crystal	symmetry	functional	remark	result
CsNbB2O6	Pmn21	LDA	-	unit-cell volume 281.4 Å³; number of atoms in the cell 20
LaSi₂NbO₈	I4̄m2	GGA-PBE	-	unit-cell volume 291.0 Å³; number of atoms in the cell 24
SnCu₈	I4/mmm	r²SCAN	-	unit-cell volume 226.6 Å³; number of formula units Z 2; volume per atom 12.59 Å³
hexagonal InGaO3	P63/mmc	r²SCAN	-	unit-cell volume (Z = 2) 115.0 Å³
Pb₂Sn₂ZnNi₂	Cm	r²SCAN	-	unit-cell volume (Z = 2) 290.2 Å³; volume per atom 20.73 Å³
SnBiSe	Cm	r2SCAN+rVV10	-	unit-cell volume (Z = 4) 363.1 Å³; volume per atom 30.26 Å³
SnNaN	P6₃mc	rev-vdW-DF2	-	unit-cell volume 106.1 Å³; number of formula units Z 2; volume per atom 17.69 Å³
Bi₃Sr₂Cs₅	I4/mmm	GGA-PBE	-	unit-cell volume (20 atoms) 1059 Å³
CuLu3Sb2Te2	P-4m2	HSE06	-	unit-cell volume (Z = 1) 291.3 Å³
FeZn13	C2/m	GGA-PBE	-	unit-cell volume 409.6 Å³; number of formula units Z 2; volume per atom 14.63 Å³
Cu₄PdNb	F4̄3m	HSE06	-	unit-cell volume (Z = 4) 313.7 Å³
Lu2Hf5O13	P-1	r2SCANh	-	unit-cell volume 466.4 Å³; number of formula units Z 2
RbAuAl2Te4	P2/m	r²SCAN	-	unit-cell volume 327.5 Å³; number of atoms in the cell 8
In₄IrGd	P2₁/m	PBE+U	-	unit-cell volume 283.2 Å³; number of formula units Z 2
Pt4Cu	I4/m	GGA-PBEsol	-	unit-cell volume (10 atoms) 143.8 Å³
Au₃PSSe₃	Cm	LDA	-	unit-cell volume 350.5 Å³; number of atoms in the cell 16; volume per atom 21.90 Å³
Cu₂AgI₂Br₂	Cmm2	PET-OMat-S (machine-learned potential)	-	unit-cell volume 427.4 Å³; number of atoms in the cell 14
Cu3AlRh2O6	C2/m	LDA	-	unit-cell volume (Z = 2) 257.7 Å³
boron nitride (BN)	Fmm2	LDA	-	unit-cell volume (Z = 4) 69.87 Å³
lanthanum cobaltite (LaCoO₃)	P2₁/m	r2SCAN+U	-	unit-cell volume (20 atoms) 230.2 Å³; volume per atom 11.51 Å³
Co₂MnCrO₈H₂	P1	r²SCAN	-	unit-cell volume 109.9 Å³; number of atoms in the cell 14; volume per atom 7.850 Å³
PbCdF4	P4/mmm	PET-MAD-S 1.6 (machine-learned potential)	-	unit-cell volume (Z = 1) 90.12 Å³
PbCdSe₂	P4̄m2	r²SCAN	-	unit-cell volume 136.5 Å³; number of atoms in the cell 4
Mo₄VBa₅O₂₀	P1̄	r2SCAN+U	-	unit-cell volume 1002 Å³; number of atoms in the cell 60; volume per atom 16.70 Å³
VWO₄	I4₁md	MACE-MPA-0 (machine-learned potential)	doubtful: it relaxed to a cell whose proportions differ from the given one's by over 8%	unit-cell volume (24 atoms) 276.2 Å³; volume per atom 11.51 Å³
W₃Nb₂Ta	P4/mmm	PET-OMat-S (machine-learned potential)	-	unit-cell volume 102.6 Å³; number of atoms in the cell 6
HfTiCN	R3̄m	r²SCAN	-	unit-cell volume (hexagonal axes) 263.5 Å³; number of atoms in the cell 24
CoFe₆Mn	I4/mmm	GGA-PBE	-	unit-cell volume (Z = 2) 182.2 Å³
CoCs₅SeO₂	P4/mmm	r²SCAN	-	unit-cell volume 328.7 Å³; number of formula units Z 1
CsCl-type AlSc	-	GGA-PBEsol	-	unit-cell volume 37.42 Å³; number of formula units Z 1
barium manganite (BaMnO₃)	P6₃mc	BEEF-vdW	-	unit-cell volume (10 atoms) 140.8 Å³
Rb6AgF8	P-1	r²SCAN	-	unit-cell volume (15 atoms) 307.5 Å³